[HSE06] La2SbSe(11-20) surface (R-3m, no. 166), 11.1 Å thick film (remark: doubtful: it includes the strain energy of another functional's geometry): surface energy = 0.92 J/m2
[r²SCAN] RhEu2H6(110) surface (Fm-3m, no. 225): surface energy = 0.67 J/m2
[r2SCAN+rVV10] Y2BiSb (R-3m), (10-14) surface, ending in Y2BiSb over Y2BiSb: surface energy = 0.72 J/m2
[r2SCAN+SOC] AgPtZrMg(110) surface (F-43m, no. 216), 9.3 Å thick film (remark: doubtful: it includes the strain energy of another functional's geometry): surface energy = 1.32 J/m2
[r2SCAN+U] dinickel orthosilicate olivine(110) surface, half a plane of Ni termination above 2 O, SiO, O, Ni, half a plane of Ni and Ni: surface energy = 1.65 J/m2
[r²SCAN] ScHf2N3 (P63mc), (10-10) surface: surface energy = 2.02 J/m2
[r²SCAN] Mn2Co3Ga (Cmmm), (100) surface: surface energy = 2.14 J/m2
[r²SCAN] Ni2Pt3Zn (P4/mmm), (100) surface, ending in half a plane of Ni2Zn over 3 Pt: surface energy = 2.04 J/m2
[r²SCAN] V3Ti2C4(001) surface (C2/m, no. 12): surface energy = 2.38 J/m2
[r²SCAN] Sn3SrO4(10-10) surface (P-62c, no. 190): surface energy = 0.41 J/m2
[PBEsol] Rb2OsF6 (Fm-3m), (111) surface, 14.9 Å film: surface energy = 0.08 J/m2
[r²SCAN] ReHfPb2O6(11-1) surface (C2/m, no. 12): surface energy = 0.96 J/m2
[r²SCAN] Co4ThLaB4(010) surface (Cmmm, no. 65), spin-paired calculation: surface energy = 1.80 J/m2
[r²SCAN] Bi2SrO6(10-10) surface (P-31m, no. 162), half a plane of SrO2 termination above Bi: surface energy = 1.09 J/m2
[r²SCAN] orthorhombic LaInO3 (Pnma), (110) surface, ending in O (out of LaO) over half a plane of O, La (out of LaO) and O: surface energy = 1.40 J/m2
[BLYP] AlZnLa(110) surface (C2/m, no. 12), 3.9 Å thick film (remark: doubtful: it includes the strain energy of another functional's geometry): surface energy = 0.98 J/m2
[PBEsol] Ta3TiBa4O12(001) surface (P4/mmm, no. 123): surface energy = 1.23 J/m2
[r2SCAN+rVV10] InMg2AgSe4(100) surface (Pmn21, no. 31): surface energy = 0.53 J/m2
[r2SCAN+rVV10] CuNiMg4(101) surface (P4/mcc, no. 124), 4.0 Å thick film: surface energy = 1.16 J/m2
[r²SCAN] calcium metatantalate(01-11) surface (P-3, no. 147): surface energy = 0.80 J/m2
[PBEsol] PdCd7Hg8O16(130) surface (C2/m, no. 12): surface energy = 0.47 J/m2
[r²SCAN] Al2Cu2NbTa(010) surface (Amm2, no. 38): surface energy = 2.24 J/m2
[r²SCAN] triiron tetraselenide(20-1) surface (C2/m, no. 12), Se termination above Se and Fe: surface energy = 0.05 J/m2
[r²SCAN] Ru2B(0001) surface (P-3m1, no. 164): surface energy = 2.18 J/m2
[r²SCAN] InTa6Sb(221) surface (Pm-3, no. 200): surface energy = 2.10 J/m2
[PET-OMat-S (machine-learned potential)] Sr3Au2Sn2 (C2/m), (001) surface, 22.7 Å film: surface energy = 0.57 J/m2
[PBEsol] Hf6LaN9(0001) surface (P-31m, no. 162) (remark: may be polar): surface energy = 1.78 J/m2
[r²SCAN] In2ZnPd3(101) surface (P4/mmm, no. 123), 12.0 Å thick film: surface energy = 1.31 J/m2
[r²SCAN] ZrMn4Si2 (P42/mnm), (211) surface: surface energy = 1.84 J/m2
[r2SCAN+U] Cu2Rb3O5(010) surface (Cmcm, no. 63): surface energy = 0.14 J/m2
[PBEsol] RuCo2Mg3(10-10) surface (P-3m1, no. 164): surface energy = 1.05 J/m2
[r²SCAN] ZnNb3(210) surface (Pm-3n, no. 223): surface energy = 2.17 J/m2